Task: estimate the vdW-DF-C09 result for tetragonal Sn₄CdS₅ in I4̄m2, no. 119 (remark: doubtful: it relaxed to a cell whose proportions differ from the given one's by over 8%).
Answer: unit cell volume 581.9 Å³ and number of atoms in the cell 20

Q: What does MS-B86bl give for Sc4As3S in Cmmm?
A: The unit cell volume (Z = 2) is 323.1 Å³.

Task: estimate the MACE-MPA-0 (machine-learned potential) result for trigonal GaAlSb₂ in P3m1, no. 156.
Answer: unit cell volume 357.9 Å³ and number of atoms in the cell 12

Q: What does r2SCAN meta-GGA give for LaH2S2I in P21/m?
A: The unit cell volume is 264.5 Å³ and the number of atoms in the cell is 12.

Q: What does SCAN give for orthorhombic HfTaCN in Pmma, no. 51?
A: The unit cell volume is 90.13 Å³ and the number of formula units Z is 2.

Q: What does r²SCAN+rVV10 give for monoclinic CaPbBr₄ in P2/m, no. 10?
A: The unit cell volume (Z = 1) is 202.0 Å³ and the volume per atom is 33.67 Å³.

Task: estimate the r2SCAN meta-GGA result for LiSr7Ir16O48 in Cm.
Answer: unit cell volume (Z = 2) 2003 Å³

Q: What does r2SCAN meta-GGA give for orthorhombic K₂NiP₂ in Cmcm, no. 63?
A: The unit cell volume is 488.0 Å³ and the number of atoms in the cell is 20.

Q: What does DFT-LDA give for trigonal Ge₄Si₇C in P3m1, no. 156?
A: The unit cell volume is 225.7 Å³ and the number of atoms in the cell is 12.

Q: What does r²SCAN+rVV10 give for triclinic MoSi₇Se₈S₇Cl in P1, no. 1?
A: The unit cell volume (Z = 1) is 588.7 Å³.

Task: estimate the GGA-PBEsol result for orthorhombic Zr₂Ti₄GeAs₂ in Amm2, no. 38.
Answer: unit cell volume (Z = 2) 310.0 Å³

Task: estimate the r2SCAN meta-GGA result for hexagonal GaGe₃N₅ in P6₃/mmc, no. 194.
Answer: unit cell volume (18 atoms) 229.0 Å³

Task: estimate the r²SCAN+D3(BJ) result for TaNbTe in P4mm.
Answer: unit cell volume (Z = 2) 127.9 Å³

Task: estimate the HSE06 hybrid DFT result for tetragonal CaWO₄.
Answer: unit cell volume 315.8 Å³ and number of atoms in the cell 24

Task: estimate the PET-OMat-S (machine-learned potential) result for YInSc2Te2 in P4mm.
Answer: unit cell volume 160.9 Å³ and number of formula units Z 1

Task: estimate the GGA-PBE result for MgZnSn2O6 in R3.
Answer: unit cell volume (hexagonal axes) 360.1 Å³, number of atoms in the cell 30 and volume per atom 12.00 Å³